Calculated properties

| crystal | symmetry | theory | result |
|---|---|---|---|
| AlCr4Te8 | F-43m, No. 216 | r2SCAN+rVV10 | unit-cell volume 1420 Å³; number of atoms in the cell 52 |
| PtSbSe | Pmn21, No. 31 | GGA-PBEsol | unit cell volume (6 atoms) 132.5 Å³ |